Simulation summary

| formula | symmetry | functional | result |
|---|---|---|---|
| Hg1 Te2 Th1 | Fm-3m | r2SCAN+rVV10 | volume of the unit cell 460.8 Å³; number of atoms in the cell 16; volume per atom 28.80 Å³ |
| silver tetrachloroaluminate | P-42c | DFT (r2SCAN) | volume of the unit cell 350.9 Å³; number of atoms in the cell 12 |
| ScSeS | P21 | DFT (PBEsol) | volume of the unit cell (Z = 2) 119.7 Å³ |
| Ba6 Ni5 O15 | R32 | r2SCAN+U | volume of the unit cell (hexagonal axes, 78 atoms) 1088 Å³ |